| compound | space group | theory | remark | result |
|---|---|---|---|---|
| Ti₅MoC₃N₃ | P3m1, no. 156 | HISS | - | volume of the conventional unit cell (Z = 1) 115.0 Å³ |
| TaCoCu₄ | F4̄3m, no. 216 | DFT-HSE06 | - | volume of the conventional unit cell (24 atoms) 296.0 Å³ |
| CoAlSi | P2₁/m, no. 11 | SevenNet-0 (machine-learned potential) | - | volume of the conventional unit cell (6 atoms) 81.73 Å³ |
| In₃AlN₃As | Cm, no. 8 | N12 | - | volume of the conventional unit cell (16 atoms) 261.8 Å³; volume per atom 16.36 Å³ |
| Ag₃Au₂Zn₂ | R3̄m, no. 166 | DFT-r2SCAN | - | volume of the conventional unit cell (hexagonal axes) 347.3 Å³; number of atoms in the cell 21 |
| CdSnF₄ | C2/c, no. 15 | DFT-r2SCAN | - | volume of the conventional unit cell 362.9 Å³; number of atoms in the cell 24 |
| wurtzite zinc telluride | - | PBE+D3 | - | volume of the conventional unit cell (Z = 2) 114.8 Å³ |
| RuN₂ (ruthenium dinitride) | Pnnm, no. 58 | optB88-vdW | - | volume of the conventional unit cell (Z = 2) 55.12 Å³ |
| Pd₄Ag₂Hg₄Cd₃S₄ | P4̄m2, no. 115 | r²SCAN+rVV10 | - | volume of the conventional unit cell 344.9 Å³; number of formula units Z 1 |
| LuTa3O9 | P21/m | r²SCAN+rVV10 | - | volume of the conventional unit cell (Z = 2) 312.3 Å³ |
| MgZnIn | P6̄m2, no. 187 | r²SCAN+SOC | - | volume of the conventional unit cell 61.31 Å³; number of atoms in the cell 3; volume per atom 20.44 Å³ |
| Mg₅Ni | P4/mmm, no. 123 | DFT-r2SCAN | - | volume of the conventional unit cell (6 atoms) 116.2 Å³ |
| Pt₂Si (diplatinum silicide) | I4/mmm, no. 139 | PET-MAD-S 1.6 (machine-learned potential) | doubtful | volume of the conventional unit cell 92.59 Å³; number of atoms in the cell 6 |
| Na₃As (trisodium arsenide) | Fm3̄m, no. 225 | DFT-PBE | - | volume of the conventional unit cell (16 atoms) 369.7 Å³ |
| Nb₂Cd₃Sb₄ | P4̄3m, no. 215 | DFT-PBEsol | - | volume of the conventional unit cell (9 atoms) 253.9 Å³ |
| CSe2 | P42/mnm | rVV10 | - | volume of the conventional unit cell 174.5 Å³; number of formula units Z 2 |